First-principles data

At the DFT-PBEsol level, orthorhombic Al1 Mo1 Ti2 in Ama2 shows a cell volume V of 249.5 Å³ and a number of formula units Z of 4.

At the DFT (r2SCAN) level, hexagonal Al3 Cu1 Mg3 Si2 in P-6 shows a volume of the unit cell of 153.5 Å³ and a number of formula units Z of 1.

According to DFT-PBEsol, orthorhombic Co1 Fe2 Ni8 Pt1 in Amm2 has a volume of the unit cell of 263.1 Å³ and a number of formula units Z of 2.

According to DFT (r2SCAN), rhombohedral As2 Ba1 Ni4 in R-3m has a volume of the unit cell (hexagonal axes) of 345.0 Å³, a number of atoms in the cell of 21 and a volume per atom of 16.43 Å³.

According to PET-OMat-S (machine-learned potential), monoclinic Fe1 Rh2 Se6 in C2/m has a unit-cell volume of 337.1 Å³ and a number of atoms in the cell of 18.

According to SG4, orthorhombic Nb2 Sn1 in Cmmm has a unit-cell volume (Z = 4) of 222.2 Å³.

According to DFT (r2SCAN), trigonal Ca1 Mo2 O8 Pb1 in P-3m1 has a conventional cell volume (12 atoms) of 214.3 Å³.

According to DFT (r2SCAN), tetragonal Fe3 Rh4 Sn1 in P4/mmm has a unit cell volume (Z = 1) of 112.6 Å³.